[r²SCAN shifted to the HSE06 gap] LiGdC2O6 (No. 15): E_onset (direct absorption, α = 1/μm) = 7.03 eV, calculated absorption threshold measured from the band-gap energy = 0.36 eV, E_onset (direct absorption, α = 10/μm) = 8.39 eV, absorption coefficient at 589 nm from direct transitions = 0.00 per μm, ideal solar cell efficiency for a 0.5 μm thick absorber with direct absorption only = 0.0 %
[r²SCAN] SrCo2Ga9 (P6/mmm): C11 = 166 GPa, C12 = 70.0 GPa, C13 = 41.6 GPa, C33 = 152 GPa, C44 = 56.8 GPa
[r²SCAN] Pu2CuSrN4 (No. 63): atomic volume = 14.6 Å3/atom
[r²SCAN and HSE06] InPdF6 (No. 2): static k value = 5.9
[r²SCAN with HSE06 band edges] CdMg4S5 (No. 119), Tb-on-Cd substitution (Tb(Cd)) (remark: further charges may be stable): number of unpaired electrons outside 4f shells in charge state +1 = 0.00, number of unpaired electrons outside 4f shells in charge state 0 = 1
[r²SCAN] PtIrRuNi (No. 99): slope of ln(magnetic moment) vs. ln(volume) = 4.82, bulk modulus = 282 GPa
[HSE06] AlMnCr (No. 107): calculated E_gap = 0.00 eV
[r²SCAN] SnNbRu2 (No. 139): real part of the relative permittivity at 633 nm = 31, optical dielectric constant (imaginary part, 633 nm) = 17
[r²SCAN+rVV10] Bi2Sr3Se6 (No. 166): shear modulus μ = 24.2 GPa, elastic modulus (E) = 60.3 GPa, Poisson's coefficient ν = 0.24, ρ = 5.85 g/cm3, bulk modulus = 38.1 GPa, universal anisotropy index A^U = 1.2
[r²SCAN] ZnY2S4 (No. 62): lattice vibrational free energy at 50 K = 36 meV atom⁻¹, lattice vibrational free energy at 100 K = 33 meV atom⁻¹, lattice vibrational free energy at 200 K = 16 meV atom⁻¹, lattice vibrational free energy at 298 K = -11 meV atom⁻¹, lattice vibrational free energy at 600 K = -136 meV atom⁻¹, lattice vibrational free energy at 1000 K = -361 meV atom⁻¹
[r²SCAN] ZnCo6Ti5 (No. 71): Vzz at the Zn nucleus = -0.72 ×10²¹ V/m², EFG asymmetry parameter η at the Zn site = 0.42, unsigned quadrupole coupling constant (QCC) of Zn = 2.12 MHz, highest ν_NQR(Zn) = 0.618 MHz
[PBEsol] TiSrN2O8 (No. 15), -3.6% biaxial strain parallel to (100), zero out-of-plane strain (remark: doubtful): me* = 3.54 m_0
[r²SCAN] AuSc2N (No. 63): Vzz at the N nucleus = -0.33 ×10²¹ V/m², EFG asymmetry parameter η at the N site = 0.04, unsigned quadrupole coupling constant (QCC) of N = 0.163 MHz, highest ν_NQR(N) = 0.124 MHz
[r²SCAN+rVV10] BiGaSr2Sb (No. 59): mean energy of the filled bismuth 6p states measured from the Fermi level = -2.40 eV, antimony 5s occupation number per atom = 1.7, mean energy of the filled antimony 5s states measured from the Fermi level = -9.31 eV, antimony 5p occupation number per atom = 4.5, mean energy of the filled antimony 5p states measured from the Fermi level = -2.22 eV
[r²SCAN] La2Ni4AlP3 (P-4m2): volume-normalized absorption cross section of a small nanosphere in water (400–700 nm) = 16 μm²/μm³, volume-normalized absorption cross section of a small nanosphere in water (700–1350 nm) = 8.3 μm²/μm³
[r²SCAN] Pd2YLa (No. 11): Vzz at the La nucleus = 5.62 ×10²¹ V/m², EFG asymmetry parameter η at the La site = 0.52, unsigned quadrupole coupling constant (QCC) of La = 28.0 MHz, highest ν_NQR(La) = 5.82 MHz, Vzz at the Y nucleus = 2.52 ×10²¹ V/m², EFG asymmetry parameter η at the Y site = 0.98
[HSE06] RhTi2 (No. 139), at 5 gigapascals: atomic volume = 14.7 Å3/atom
[r²SCAN] Zn2Co3Ta (No. 65): maximum sphere-projected spin moment = 1.19 μB
[r²SCAN] Pd4W (No. 87): B0 = 231 GPa
[r²SCAN+rVV10] C18H32CuN2O16 (P-1): distance to the convex hull = 119 meV atom⁻¹, cohesion energy = 4.59 eV per atom, ρ = 1.72 g/cm3
[r²SCAN] Zr2Pd on 3C-SiC(001): interface energy = 1.33 J m-2
[r²SCAN+rVV10] kieserite (MgSO4·H2O), (010)-oriented surface: E_surf = 0.82 J m-2
[r²SCAN] Cu2InAlSeS3 (P1) (remark: signs depend on the cell's orientation): electro-optic tensor element r51 = -0.92 pm/V, electro-optic tensor element r43 = 0.78 pm/V, electro-optic tensor element r13 = -0.72 pm/V, electro-optic tensor element r32 = 0.56 pm/V, electro-optic tensor element r33 = 0.48 pm/V, electro-optic tensor element r61 = 0.39 pm/V
[r²SCAN] Ca2BaO3 (No. 63): ΔEf = -2.69 eV per atom
[r²SCAN] AmNaKF6 (No. 2): average QTAIM atomic volume of K = 18.4 Å³, average QTAIM atomic volume of Na = 8.6 Å³, average QTAIM atomic volume of Am = 14.0 Å³, average QTAIM atomic volume of F = 14.2 Å³
[r²SCAN] Sn12Ge5 (No. 227), spin-unpolarized: atomic volume = 36.0 Å3/atom
[r²SCAN+U, with HSE06's ε∞] PtCu2Y2Sr2BaO10 (No. 8): static k value = 16.8
[r²SCAN] TiHf7O16 (No. 2): Pugh's ductility index (B/G) = 2.09, longitudinal sound velocity = 5.92 km/s, transverse speed of sound = 3.20 km/s, Debye-averaged speed of sound = 3.57 km/s, Debye temperature (ΘD) = 473 K, lower limit of lattice thermal conductivity = 1.4 W m⁻¹ K⁻¹
[BEEF-vdW] Mg2EuH6 (No. 123), neutral H vacancy defect (Vac(H)) (14-fold site), 36-atom host supercell: calculated gap between the highest occupied and lowest unoccupied levels = 0.000 eV
[PET-MAD-S 1.6 (machine-learned potential)] Ga3InAs3N (No. 6), +2.4% [001] uniaxial strain: E_strain = 4.210 meV atom⁻¹, axial stress under uniaxial loading (tensile positive) = 2.720 GPa
[r²SCAN] TeSe2O6 (No. 14) (remark: has imaginary modes): high-frequency dielectric constant = 4.75, index of refraction = 2.18, optical anisotropy Δn = 0.275, sub-gap reflectivity R = 0.137, αe = 19.6 Å³ per formula unit, ωLO,max = 809 cm-1
[r²SCAN+SOC] RbTlPbO3 (P21/m): valence-band spin-splitting energy = 0.00 meV, valence-band spin-splitting constant = 0.00 eV Å, SOC-induced conduction-band spin splitting = 0.00 meV, k-linear conduction-band spin-splitting coefficient = 0.00 eV Å